First-principles data

ZrIrSi in P-62m by DFT (r2SCAN) → unit-cell volume 143.9 Å³, number of formula units Z 3, volume per atom 15.99 Å³
InBNP in P3m1 by DFT (PBEsol) → unit-cell volume 54.83 Å³, number of atoms in the cell 4
CuY in Pm3̄m, no. 221 by PET-OMat-S (machine-learned potential) → unit-cell volume 41.82 Å³, number of atoms in the cell 2
TiMoGaC in P3̄m1, no. 164 by DFT (r2SCAN) → unit-cell volume (Z = 2) 107.0 Å³, volume per atom 13.37 Å³
La₄Tl₃ in R3̄, no. 148 by DFT (r2SCAN) → unit-cell volume (hexagonal axes, Z = 6) 1344 Å³
InMg5 in P4/mmm by hybrid DFT (HSE06) → unit-cell volume 138.8 Å³, number of formula units Z 1
Hf₆VSb₂ in P6̄2m, no. 189 by MACE-MPA-0 (machine-learned potential) → unit-cell volume 190.5 Å³, number of formula units Z 1
CaPtPb in P4/nmm, no. 129 by DFT (r2SCAN) → unit-cell volume (Z = 2) 153.2 Å³
NbVN₂ in P6̄m2, no. 187 by DFT (PBE) → unit-cell volume 39.36 Å³, number of formula units Z 1
MgAl2S2Se2 in R-3m by MACE-MPA-0+D3(BJ) (machine-learned potential) → unit-cell volume (hexagonal axes) 465.8 Å³, number of atoms in the cell 21
Sr₃CaRh₆Zn₂ in R3m, no. 160 by DFT (r2SCAN) → unit-cell volume (hexagonal axes) 673.6 Å³, number of atoms in the cell 36
ZnHfN2 in P3m1 by HSEsol → unit-cell volume 47.28 Å³, number of atoms in the cell 4
SrNb2S6 in C2/m by DFT (r2SCAN) → unit-cell volume (18 atoms) 465.2 Å³, volume per atom 25.84 Å³
IrSe2 in Pnma by DFT (r2SCAN) → unit-cell volume (24 atoms) 475.7 Å³
SnSi₄Ge₅ in I4̄m2, no. 119 by SevenNet-0 (machine-learned potential) → unit-cell volume (20 atoms) 463.5 Å³
C₃₈H₅₂N₂Se₂ in P1̄, no. 2 by MACE-MPA-0+D3(BJ) (machine-learned potential) → unit-cell volume 930.5 Å³, number of atoms in the cell 94
ScAlNb₂Te₆ in R3̄m, no. 166 by r2SCAN+rVV10 → unit-cell volume (hexagonal axes) 3358 Å³, number of formula units Z 12
MoAg₂ in R3̄m, no. 166 by hybrid DFT (HSE06) → unit-cell volume (hexagonal axes) 149.1 Å³, number of formula units Z 3
Zr₃TaN₄ in Pmm2, no. 25 by DFT (PBEsol) → unit-cell volume 91.13 Å³, number of formula units Z 1
PbHg₂S₃ in P3m1, no. 156 by MS0 → unit-cell volume (Z = 1) 173.7 Å³, volume per atom 28.95 Å³
KMg3ZnBi3 in R3m by DFT (PBEsol) → unit-cell volume (hexagonal axes, Z = 3) 736.9 Å³
SrIrSi in P4/nmm, no. 129 by r2SCAN+SOC → unit-cell volume 147.8 Å³, number of formula units Z 2, volume per atom 24.63 Å³
FeCo3 in P4/mmm by DFT (r2SCAN) → unit-cell volume (Z = 2) 89.26 Å³
Co2PtNi8 in C2/m by EAM (force field) → unit-cell volume (22 atoms) 244.2 Å³
HgZn5S6 in P3m1 by PBEsol+U → unit-cell volume (12 atoms) 232.9 Å³
Ca₂CdO₂Cl₂ in C2/m, no. 12 by hybrid DFT (HSE06) → unit-cell volume (Z = 2) 282.8 Å³
VSn₂Se₆ in R3̄, no. 148 by r2SCAN+D3(BJ) (remark: not the ground state; doubtful) → unit-cell volume (hexagonal axes, 27 atoms) 653.0 Å³, volume per atom 24.19 Å³
InAlN2 in R-3m by DFT-LDA → unit-cell volume (hexagonal axes) 121.8 Å³, number of atoms in the cell 12, volume per atom 10.15 Å³
Nb₃TaO₈ in Pmmm, no. 47 by DFT (r2SCAN) → unit-cell volume 141.4 Å³, number of atoms in the cell 12
ZnNi₃S₄ in R3m, no. 160 by r2SCAN+rVV10 → unit-cell volume (hexagonal axes) 1066 Å³, number of atoms in the cell 72
EuH₂B₂O₃ in P321, no. 150 by DFT (r2SCAN) → unit-cell volume 70.40 Å³, number of atoms in the cell 8
Hf2SnSSe5 in P3m1 by HSE06+D3 → unit-cell volume 229.5 Å³, number of formula units Z 1